Calculated properties

When Ni3Sn (I4/mmm) (-3% biaxial (110) strain at constant perpendicular cell length) is calculated with PBEsol, the density of states N(E) averaged over approximately EF ± 0.2 eV is 0.573 states/eV per atom, the average electron speed at the Fermi level is 4.369 10⁵ m/s, the strain energy is 32.71 meV atom⁻¹ and the average in-plane stress (tensile positive) is -15.22 GPa.
We ran HISS on SrZrPt2(110) surface (P4/mmm) (film thickness 4.8 Å) and found that its density of states N(E) averaged over approximately EF ± 0.2 eV is 0.453 states/eV per atom.
We ran HSE06 on CaLaIrCu (Amm2) and found that its density of states N(E) averaged over approximately EF ± 0.2 eV is 0.472 states/eV per atom, its average electron speed at the Fermi level is 4.880 10⁵ m/s, its G_VRH is 28.46 GPa, its aggregate Young's modulus Y (VRH) is 74.03 GPa, its Hill-averaged Poisson ratio is 0.301 and its longitudinal acoustic velocity (polycrystalline average) is 3.631 km s⁻¹.
When CoRh (P-3m1) is calculated with LDA, the density of states N(E) averaged over approximately EF ± 0.2 eV is 1.333 states/eV per atom, the average electron speed at the Fermi level is 3.055 10⁵ m/s, the spin polarization near the Fermi level is 14.75 % and the highest spin magnetic moment among all atomic sites is 1.631 μ_B.
When TiW2S2Se4 (P3m1) is calculated with rev-vdW-DF2, the density of states N(E) averaged over approximately EF ± 0.2 eV is 0.291 states/eV per atom.
When CuRhSe2 (R-3m) is calculated with r2SCAN, the density of states N(E) averaged over approximately EF ± 0.2 eV is 0.397 states/eV per atom and the average electron speed at the Fermi level is 4.144 10⁵ m/s.
When a (10-10)-cut slab of Mn2Ge (thickness t ≈ 14 Å) is calculated with PBEsol, the density of states N(E) averaged over approximately EF ± 0.2 eV is 1.008 states/eV per atom, the spin polarization near the Fermi level is -18.27 % and the highest spin magnetic moment among all atomic sites is 3.420 μ_B.
We ran r2SCAN on hexagonal diamond tin (P63/mmc) (-1.5% biaxial (0001) strain at constant perpendicular cell length) and found that its density of states N(E) averaged over approximately EF ± 0.2 eV is 0.024 states/eV per atom, its strain energy is 5.482 meV atom⁻¹ and its average in-plane stress (tensile positive) is -1.736 GPa.
We ran HSE06 on MgScZr2(110) surface (Pmm2) (film thickness 10.3 Å) and found that its density of states N(E) averaged over approximately EF ± 0.2 eV is 0.918 states/eV per atom.
When IrO2 (P42/mnm) is calculated with r2SCAN+rVV10, the density of states N(E) averaged over approximately EF ± 0.2 eV is 0.483 states/eV per atom.
We ran v2-sregTM on Zr4O2SbS (P-6m2) (shear strain of +1.5% between the [0001] and [1-100] directions) and found that its density of states N(E) averaged over approximately EF ± 0.2 eV is 0.501 states/eV per atom.
When AgCu (Pm-3m) (cell parameters taken from PdCu) is calculated with r2SCAN, the density of states N(E) averaged over approximately EF ± 0.2 eV is 0.278 states/eV per atom.
We ran HISS on LaPdSi (P63/mmc) and found that its density of states N(E) averaged over approximately EF ± 0.2 eV is 0.464 states/eV per atom.
When TiSiSb (P4/nmm) is calculated with LDA, the density of states N(E) averaged over approximately EF ± 0.2 eV is 0.462 states/eV per atom.
We ran WC on Ir2NiCuAl6 (Amm2) (at 10 GPa) and found that its density of states N(E) averaged over approximately EF ± 0.2 eV is 0.320 states/eV per atom.
When Ti2SSeTe2 (P3m1) ((0001) in-plane biaxial strain of -2.4%) is calculated with rVV10, the density of states N(E) averaged over approximately EF ± 0.2 eV is 0.506 states/eV per atom, the strain energy is 10.25 meV atom⁻¹ and the average in-plane stress (tensile positive) is -2.755 GPa.
When MnPt3O6 (Cmmm) is calculated with PBEsol (remark: not the ground state), the density of states N(E) averaged over approximately EF ± 0.2 eV is 0.218 states/eV per atom, the spin polarization near the Fermi level is -4.55 %, the G_VRH is 66.39 GPa, the aggregate Young's modulus Y (VRH) is 180.7 GPa, the highest spin magnetic moment among all atomic sites is 4.192 μ_B and the Hill-averaged Poisson ratio is 0.361.
When HfTiP (P-62m) ([11-20] axis strained uniaxially by +0.5%) is calculated with r2SCAN, the density of states N(E) averaged over approximately EF ± 0.2 eV is 0.856 states/eV per atom, the strain energy is 0.301 meV atom⁻¹ and the uniaxial normal stress (compression negative) is 1.195 GPa.
When Zr4PdPt (P4/mmm) is calculated with PBEsol, the density of states N(E) averaged over approximately EF ± 0.2 eV is 0.582 states/eV per atom, the G_VRH is 56.43 GPa, the aggregate Young's modulus Y (VRH) is 149.6 GPa, the single-crystal elastic constant C11 is 226.3 GPa, the single-crystal elastic constant C12 is 108.0 GPa and the single-crystal elastic constant C13 is 114.5 GPa.
When HfZrCo4 (F-43m) is calculated with PBEsol, the density of states N(E) averaged over approximately EF ± 0.2 eV is 1.281 states/eV per atom, the G_VRH is 103.6 GPa, the aggregate Young's modulus Y (VRH) is 267.6 GPa, the single-crystal elastic constant C11 is 326.7 GPa, the single-crystal elastic constant C12 is 157.2 GPa and the single-crystal elastic constant C44 is 118.5 GPa.
When Ba2Ag4Sn3P (P-4m2) (shear strain of +4.5% between the [110] and [001] directions) is calculated with PBEsol, the density of states N(E) averaged over approximately EF ± 0.2 eV is 0.448 states/eV per atom, the strain energy is 3.102 meV atom⁻¹ and the shearing stress is 0.979 GPa.
We ran WC on Nb2Pt (I4/mcm) (-1.6% biaxial strain in the (001) plane) and found that its density of states N(E) averaged over approximately EF ± 0.2 eV is 0.984 states/eV per atom.
When Ba2RuFeSe6 (Fm-3m) is calculated with PBEsol, the density of states N(E) averaged over approximately EF ± 0.2 eV is 1.103 states/eV per atom, the spin polarization near the Fermi level is -13.08 % and the highest spin magnetic moment among all atomic sites is 2.825 μ_B.
We ran PBEsol on CuHgGe2P3As (P1) and found that its density of states N(E) averaged over approximately EF ± 0.2 eV is 0.446 states/eV per atom.
When Ti2NiAs (P21/m) is calculated with PBEsol, the density of states N(E) averaged over approximately EF ± 0.2 eV is 0.836 states/eV per atom.
When VW3N4 (Amm2) is calculated with PBEsol, the density of states N(E) averaged over approximately EF ± 0.2 eV is 0.495 states/eV per atom, the G_VRH is 218.5 GPa, the aggregate Young's modulus Y (VRH) is 552.9 GPa, the Hill-averaged Poisson ratio is 0.265, the longitudinal acoustic velocity (polycrystalline average) is 6.953 km s⁻¹ and the S-wave velocity of the polycrystalline material is 3.930 km s⁻¹.
When antiperovskite La3AlC is calculated with r2SCAN-L, the density of states N(E) averaged over approximately EF ± 0.2 eV is 0.689 states/eV per atom.
When FeCu2Al4 (R-3m) is calculated with r2SCAN, the density of states N(E) averaged over approximately EF ± 0.2 eV is 0.323 states/eV per atom.
When C40 VSi2 (P6222) is calculated with AM05, the density of states N(E) averaged over approximately EF ± 0.2 eV is 0.580 states/eV per atom.
When Cd4Pt2InAl (P-6m2) is calculated with r2SCAN+SOC, the density of states N(E) averaged over approximately EF ± 0.2 eV is 0.209 states/eV per atom.
When Ti3Al (trititanium aluminide) (Pmmn) is calculated with LDA, the density of states N(E) averaged over approximately EF ± 0.2 eV is 1.011 states/eV per atom.
We ran vdW-DF2 on WMoSi3C5 (R3m) and found that its density of states N(E) averaged over approximately EF ± 0.2 eV is 0.319 states/eV per atom.